With DFT-r2SCAN, we obtain for orthorhombic LuTi2Al3Ga (space group Fmm2) a cell volume V (28 atoms) of 493.6 Å³.
Calculations on MgFe2I8 (space group C2/m) with r²SCAN+U+rVV10 yield a volume of the conventional unit cell (Z = 2) of 845.9 Å³.
Calculations on rhombohedral NbAl5 (space group R-3c) with DFT-PBEsol yield a unit cell volume (hexagonal axes, Z = 6) of 578.2 Å³.
With DFT-r2SCAN, we obtain for monoclinic Li7Sn3 (space group P21/m) a unit cell volume of 364.2 Å³ and a number of atoms in the cell of 20.
Calculations on orthorhombic YZr3Si4 (space group Pmmn) with DFT-r2SCAN yield a unit cell volume of 297.1 Å³ and a number of formula units Z of 2.
With PET-OMat-S (machine-learned potential), we obtain for omega-Zr a unit cell volume of 69.50 Å³, a number of atoms in the cell of 3 and a volume per atom of 23.17 Å³.
Calculations on tetragonal YPt2B2C (space group I4/mmm) with DFT-r2SCAN yield a unit cell volume (12 atoms) of 154.6 Å³.
Calculations on TaVPt2 (space group C2/m) with SevenNet-0 (machine-learned potential) yield a volume of the unit cell (Z = 4) of 252.0 Å³ and a volume per atom of 15.75 Å³.